First-principles data

[r2SCAN] TiPd2Au2 in P21/m, monoclinic: resistivity times mean free path along worst axis = 22.1 ×10⁻¹⁶ Ω m²
[r2SCAN] Au2CuSi in Imm2: resistivity times mean free path along worst axis = 21.2 ×10⁻¹⁶ Ω m²
[r2SCAN] Ca2PtGaO6 in P21/c, monoclinic: resistivity times mean free path along worst axis = 34.3 ×10⁻¹⁶ Ω m²
[r2SCAN] YCu10Zn2 in Fmmm, orthorhombic: resistivity times mean free path along worst axis = 15.7 ×10⁻¹⁶ Ω m²
[r2SCAN] Hf2Cu2Al3 in Cmcm, orthorhombic: resistivity times mean free path along worst axis = 27.9 ×10⁻¹⁶ Ω m²
[r2SCAN] LiFe6Ge4 in R-3m, rhombohedral: resistivity times mean free path along worst axis = 78.5 ×10⁻¹⁶ Ω m²
[r2SCAN] Pd2Cu4Au5 in P-1: resistivity times mean free path along worst axis = 14.8 ×10⁻¹⁶ Ω m²
[r2SCAN] SmAuGe in P63mc, hexagonal: resistivity times mean free path along worst axis = 128 ×10⁻¹⁶ Ω m²
[r2SCAN] MgAg4Zn2 in I4/mmm, tetragonal: resistivity times mean free path along worst axis = 10.7 ×10⁻¹⁶ Ω m²
[r2SCAN] ZrTi2Ru3 in P4/mmm, tetragonal: resistivity times mean free path along worst axis = 17.5 ×10⁻¹⁶ Ω m²
[r2SCAN] Ti2FeIr2AuAl2 in P-4m2, tetragonal: resistivity times mean free path along worst axis = 17.0 ×10⁻¹⁶ Ω m²
[r2SCAN] La6CoPtIn2 in P-1, triclinic: resistivity times mean free path along worst axis = 46.0 ×10⁻¹⁶ Ω m²
[r2SCAN] Hf5MoRu4 in P4/mmm: resistivity times mean free path along worst axis = 32.6 ×10⁻¹⁶ Ω m²
[r2SCAN] La8CoRh2Au in P2/m: resistivity times mean free path along worst axis = 46.5 ×10⁻¹⁶ Ω m²
[r2SCAN] SrAg2AlSi in Imm2, orthorhombic: resistivity times mean free path along worst axis = 18.5 ×10⁻¹⁶ Ω m²
[r2SCAN] U2MnCo3Si4 in P-4m2, tetragonal: resistivity times mean free path along worst axis = 90.8 ×10⁻¹⁶ Ω m², spin polarisation of current = -3 %
[r2SCAN] Ca2RuZnN in P4/mmm: resistivity times mean free path along worst axis = 26.9 ×10⁻¹⁶ Ω m²
[r2SCAN] Mg2RhIrO8 in Cmmm, orthorhombic: resistivity times mean free path along worst axis = 535 ×10⁻¹⁶ Ω m², spin polarisation of current = 86 %
[r2SCAN] CaAu in Pnma, orthorhombic: resistivity times mean free path along worst axis = 26.4 ×10⁻¹⁶ Ω m²
[r2SCAN] ordered Ta0.75Nb0.25 in P4/mmm, tetragonal: resistivity times mean free path along worst axis = 4.75 ×10⁻¹⁶ Ω m²
[r2SCAN] HfCuAg in P4/nmm: resistivity times mean free path along worst axis = 29.2 ×10⁻¹⁶ Ω m², spin polarisation of current = -2 %
[r2SCAN] V6Mo5Sn in Immm, orthorhombic: resistivity times mean free path along worst axis = 16.8 ×10⁻¹⁶ Ω m²
[r2SCAN] Mg5Sn2 in Ibam, orthorhombic: resistivity times mean free path along worst axis = 17.6 ×10⁻¹⁶ Ω m²
[r2SCAN] Ni12Zn3Ga in P4/mmm, tetragonal: resistivity times mean free path along worst axis = 12.7 ×10⁻¹⁶ Ω m², spin polarisation of current = 22 %
[r2SCAN] Ta4W in I4/m, tetragonal: resistivity times mean free path along worst axis = 7.81 ×10⁻¹⁶ Ω m²
[r2SCAN] Sr3Mg6Zn5 in Pmmn, orthorhombic: resistivity times mean free path along worst axis = 38.3 ×10⁻¹⁶ Ω m²
[r2SCAN] CaPtSi3 in I4mm, tetragonal: resistivity times mean free path along worst axis = 19.3 ×10⁻¹⁶ Ω m²
[r2SCAN+rVV10] Y5SbSe5 in C2/m: resistivity times mean free path along worst axis = 33.6 ×10⁻¹⁶ Ω m²
[r2SCAN] NbW in Cmmm, orthorhombic: resistivity times mean free path along worst axis = 6.88 ×10⁻¹⁶ Ω m²
[r2SCAN] Ba3Cu17AgP6 in C2/m, monoclinic: resistivity times mean free path along worst axis = 32.1 ×10⁻¹⁶ Ω m²
[r2SCAN] La3Ag9Zn2 in Immm, orthorhombic: resistivity times mean free path along worst axis = 25.9 ×10⁻¹⁶ Ω m²
[r2SCAN] ScHf2Co in Pnma, orthorhombic: resistivity times mean free path along worst axis = 33.4 ×10⁻¹⁶ Ω m²